DFT results

When the P_S defect in AgMgAsS3 in P2_13 is calculated with r²SCAN, against HSE06's band edges, the peak position of the acceptor luminescence band is 1.09 eV and the classical barrier for nonradiative carrier capture is 0.72 eV.